At the r²SCAN level, ordered Ta<sub>0.5</sub>Nb<sub>1.5</sub>InC [P3m1] shows an elastic constant (C11) of 307 GPa, an elastic constant (C12) of 81.4 GPa, an elastic constant (C13) of 122 GPa, an elastic constant (C33) of 293 GPa, an elastic constant (C44) of 114 GPa and an elastic constant (C14) of 0.1 GPa.
According to r²SCAN+rVV10, Tm(OH)2Cl [P21/m] has an elastic constant (C44) of 32.6 GPa, an elastic constant (C55) of 21.3 GPa, an elastic constant (C66) of 60.1 GPa, an elastic constant (C15) of -17.4 GPa, an elastic constant (C25) of 9.8 GPa and an elastic constant (C35) of -5.3 GPa.
According to r²SCAN, In<sub>4</sub>Sn<sub>5</sub> [C2/m] has an elastic constant (C44) of 18.5 GPa, an elastic constant (C55) of 18.0 GPa, an elastic constant (C66) of 13.9 GPa, an elastic constant (C15) of 0.0 GPa, an elastic constant (C25) of -0.6 GPa and an elastic constant (C35) of 0.6 GPa.
At the r²SCAN+U level, Bi<sub>2</sub>NiPdO<sub>6</sub> [P2<sub>1</sub>/c] shows an elastic constant (C46) of 0.0 GPa.
According to r²SCAN, monoclinic GaY4PS2 [P2/m] has an elastic constant (C11) of 139 GPa, an elastic constant (C12) of 43.7 GPa, an elastic constant (C13) of 50.8 GPa, an elastic constant (C22) of 146 GPa, an elastic constant (C23) of 56.0 GPa and an elastic constant (C33) of 134 GPa.
At the r²SCAN level, Nb3VSn2C2 [P3m1] shows an elastic constant (C11) of 229 GPa, an elastic constant (C12) of 72.5 GPa, an elastic constant (C13) of 135 GPa, an elastic constant (C33) of 262 GPa, an elastic constant (C44) of 100 GPa and an elastic constant (C14) of 2.9 GPa.
According to r²SCAN+rVV10, C12H20N2O2 [C2/c] has an elastic constant (C46) of -0.1 GPa.
At the r²SCAN level, YCo<sub>2</sub>SiP [I4mm] shows an elastic constant (C11) of 292 GPa, an elastic constant (C12) of 64.8 GPa, an elastic constant (C13) of 104 GPa, an elastic constant (C33) of 258 GPa, an elastic constant (C44) of 119 GPa and an elastic constant (C66) of 97.4 GPa.
According to r²SCAN, ScCrC<sub>2</sub> [P6<sub>3</sub>/mmc] has an elastic constant (C11) of 345 GPa, an elastic constant (C12) of 107 GPa, an elastic constant (C13) of 99.0 GPa, an elastic constant (C33) of 417 GPa and an elastic constant (C44) of 159 GPa.
At the r²SCAN level, LaSc<sub>2</sub>Ag [P4mm] shows an elastic constant (C11) of 86.9 GPa, an elastic constant (C12) of 22.9 GPa, an elastic constant (C13) of 46.3 GPa, an elastic constant (C33) of 73.5 GPa, an elastic constant (C44) of 33.0 GPa and an elastic constant (C66) of 34.3 GPa.
According to r²SCAN+U, La<sub>4</sub>FeGa<sub>3</sub>O<sub>12</sub> [P-1] has an elastic constant (C11) of 325 GPa, an elastic constant (C12) of 116 GPa, an elastic constant (C13) of 146 GPa, an elastic constant (C22) of 275 GPa, an elastic constant (C23) of 110 GPa and an elastic constant (C33) of 274 GPa.
At the r²SCAN+rVV10 level, Ba<sub>2</sub>Cu<sub>2</sub>ThSe<sub>5</sub> [C2/m] shows an elastic constant (C46) of 4.3 GPa.